DFT results

r2SCAN gives YTh3As4 (space group Pm-3m) a density of 8.45 g/cm³, an energy above competing phases of 8 meV/atom, a cohesive energy of 5.82 eV/atom and a states at Fermi level of 0.46 per eV per atom. r2SCAN gives Cs2Rb2Sc3F13 (space group P4/mmm) a density of 3.57 g/cm³ and a cohesive energy of 5.06 eV/atom. r2SCAN+U gives Na2MnTcO4 (space group P2/m) a density of 4.82 g/cm³ and an energy above competing phases of 9 meV/atom. PBE gives Rb3AlO3 (space group C2/m) a density of 3.86 g/cm³, an energy above competing phases of -67 meV/atom and a cohesive energy of 4.04 eV/atom.